r2SCAN meta-GGA predicts that the tantalum molybdenum carbide TaMoC in Pca2₁, orthorhombic has a total spin moment of 0.00 μB/formula unit.
PBE+U gives Gd2Fe2CoSi9 in Cmcm (remark: another spin order may be lower) a total spin moment of 14.53 μB/formula unit.